Computed values

compound	symmetry	method	result
Al₄SbN₃	Cm, no. 8	r2SCAN	unit cell volume 237.8 Å³; number of atoms in the cell 16
NdPd₃H₄	P6₃/mmc, no. 194	r²SCAN+rVV10	unit cell volume (Z = 2) 171.5 Å³
ZrTiInN	P-6m2	PBE	unit cell volume 128.8 Å³; number of atoms in the cell 8
Ca₂CdC₃N₆	C2/m, no. 12	MACE-MPA-0 (machine-learned potential)	unit cell volume 349.5 Å³; number of atoms in the cell 24
NaBiSe2	I41/amd	SevenNet-l3i5 (machine-learned potential)	unit cell volume 435.4 Å³; number of formula units Z 4
Ti2TaSi3	P2/m	MACE-MPA-0 (machine-learned potential)	unit cell volume 88.65 Å³; number of formula units Z 1
ScMn₄Al₈	I4/mmm, no. 139	r2SCAN	unit cell volume 389.5 Å³; number of formula units Z 2
Mg2HfZr3In6	I4mm	PBEsol	unit cell volume (24 atoms) 514.7 Å³; volume per atom 21.45 Å³
Ba₆CaAu	I4/mmm, no. 139	PBEsol	unit cell volume (16 atoms) 752.4 Å³
TaAl	Pm-3m, no. 221	PBEsol	unit cell volume (2 atoms) 32.63 Å³
BaSbO₃	C2/m, no. 12	r2SCAN	unit cell volume (20 atoms) 304.3 Å³; volume per atom 15.21 Å³
Al3BS6	P1	r2SCAN	unit cell volume 201.2 Å³; number of formula units Z 1